Simulation summary

Q: What does r²SCAN give for Pt₂PdLa₂ (Immm, #71)?
A: The interband ε2 (0.5 eV) is 39, the interband ε2 (0.75 eV) is 23, the interband ε2 (1 eV) is 20, the interband ε2 (1.25 eV) is 21, the interband ε2 (1.5 eV) is 18 and the interband ε2 (2 eV) is 14.

Q: What does r²SCAN give for Hf3RhN (Cmcm)?
A: The bulk modulus is 189 GPa.

Q: What does LDA give for stannite Cu2ZnSiTe4 (I-42m)?
A: The calculated gap between filled and empty levels is 0.151 eV.

Task: estimate the r²SCAN result for IrAgBa₂O₆ (Fm3̄m, #225).
Answer: unscreened plasma energy of free electrons 2.85 eV, lowest plasmon 3.30 eV, width of clear window above plasmon 0.00 eV, sunlight absorbed by an opaque piece 68 %, daylight through a 10 nm film 60 % and mean interband ε2 from 800 to 2500 nm 4.9

Q: What does HSE give for KRb₃As₂O₅ (Cm, #8)?
A: The calculated band gap is 4.64 eV.

Q: What does r²SCAN with HSE06 band edges give for an Al vacancy (VAl) in Al₂Ca₃As₄ (C2/c, #15) (in the growth limit that most favours this defect) (remark: further charges may be stable)?
A: The formation energy with Fermi level at valence band top (charge +1) is 1.87 eV, the formation energy with Fermi level at valence band top (charge -1) is 2.13 eV, the formation energy with Fermi level at valence band top (charge -2) is 2.73 eV and the formation energy with Fermi level at valence band top (charge -3) is 3.49 eV.

Q: What does HSE give for V₃Ag₂PoS₆ (P6̄2m, #189)?
A: The calculated least direct gap is 0.77 eV and the calculated band gap with spin-orbit coupling is 0.74 eV.

Task: estimate the HSE result for B1 InN (-2.4% (110) biaxial strain).
Answer: lowest optical phonon at the zone centre (negative if imaginary) 282.9 cm⁻¹